Simulation summary

When LiAgSc2Se4 in I-4 is calculated with HSE06, the unit cell volume (16 atoms) is 434.6 Å³ and the volume per atom is 27.16 Å³.